Within r2SCAN+rVV10, technetium chloride (TcCl3) (space group C2/m) (at 300 K) is found to have a phonon frequency below which 50% of the heat is carried for a grain size of 100 nm of 64 cm^-1 and a phonon frequency below which 90% of the heat is carried for a grain size of 100 nm of 140 cm^-1. Within r2SCAN+rVV10, calcium mercury bromide (CaHg3Br8) (space group R-3m) is found to have an out-of-plane distance between a layer's outermost nuclei of 3.24 angstrom, a single-layer strain on separation from the parent crystal of -0.2 %, an interlayer spacing in the crystal of 6.31 angstrom and a nearest atom-pair distance across the interlayer gap of 3.85 angstrom. Within DFT (r2SCAN), Ru2VGe (space group Fm-3m) is found to have a volume of 13.5 Å³/atom. monolayer GeS on Cu(111) was studied in r2SCAN+rVV10, where its work of separation without relaxation equals 1.08 J m⁻², its height of the monolayer above the substrate surface equals 2.30 angstrom, its work function Φ of the contact equals 4.97 eV and its vacuum level shift on adding the 2D layer equals -0.590 eV. Within DFT (r2SCAN), TaGe2 (space group P6222) (at 5 GPa) is found to have a mean density of states in a window of roughly ±0.2 eV centred on EF of 0.344 states/eV per atom. β-Al9Mn3Si was studied in DFT (r2SCAN), where its E_f equals -0.23 eV/atom. RuBaSbO6 (space group P312) was studied in hybrid DFT (HSE06), where its maximum spin magnetic moment on a single atom equals 2.142 μB. Within hybrid DFT (HSE06), MnCdZnO3 (space group P-3m1) (remark: not the ground state) is found to have a maximum spin magnetic moment on a single atom of 4.457 μB. Within HSE06 with spin–orbit coupling, conduction-band electrons in zinc gold fluoride (ZnAu2F8) (space group P2_1/c) is found to have a highest power factor normalised by the relaxation time at room temperature of 18 ×10¹⁰ W/(m K² s), a highest power factor normalised by the relaxation time at 600 K of 36 ×10¹⁰ W/(m K² s) and a highest power factor normalised by the relaxation time at 900 K of 43 ×10¹⁰ W/(m K² s). yttrium titanium nickel germanide (Y2TiNi4Ge3) (space group P-4m2) was studied in DFT (r2SCAN), where its density ρ equals 7.05 g/cc. Within hybrid DFT (HSE06), the (110) surface plane of cadmium fluoride (CdF2) (space group P4_2/mnm) (14.5 Å film) is found to have a surface ionization energy of 9.42 eV. Experiment gives CdF2 (Fm-3m) a surface ionisation energy of 11.7 eV (photoemission threshold, UPS). Within DFT (r2SCAN), chalcopyrite AlAgS2 (space group I-42d) is found to have a maximum longitudinal piezoelectric stress coefficient of 0.31 C m⁻², a maximum longitudinal piezoelectric strain coefficient of 6.2 pC/N, a max. piezo charge constant d (shear mode) of 13.5 pC/N, a magnitude of the hydrostatic piezoelectric coefficient dh of 0.0 pC/N, a maximum longitudinal piezoelectric voltage coefficient g33* of 87.2 mV m/N and a square of the maximum thickness-mode electromechanical coupling factor of 1.3 %. Hg2SrO2Cl2 (space group P2_1/c) (at 600 K) was studied in DFT (r2SCAN), where its phonon frequency below which 50% of the heat is carried for a grain size of 100 nm equals 28 cm^-1 and its phonon frequency below which 90% of the heat is carried for a grain size of 100 nm equals 101 cm^-1. zinc manganese aluminum selenide (ZnMnAl4Se8) (space group P-4) was studied in r2SCAN+rVV10, where its average self-force constant of Zn equals 93 N/m, its average self-force constant of Mn equals 110 N/m, its average self-force constant of Al equals 174 N/m and its average self-force constant of Se equals 137 N/m. Within DFT (r2SCAN), lanthanum tin silicide (La2SnSi) (space group Amm2) is found to have a stiffness matrix element C11 of 115 GPa, a stiffness matrix element C12 of 46.2 GPa, a stiffness matrix element C13 of 40.1 GPa, a stiffness matrix element C22 of 98.4 GPa, a stiffness matrix element C23 of 47.6 GPa and a stiffness matrix element C33 of 76.4 GPa. Magnesium substituting for lanthanum in Ruddlesden-Popper Al2La2SrO7 (space group I4/mmm) was studied in r2SCAN with HSE06 band edges (remark: further charges may be stable), where its photoluminescence linewidth at room temperature for recombination of a conduction-band electron with the defect in charge state 0 equals 0.61 eV.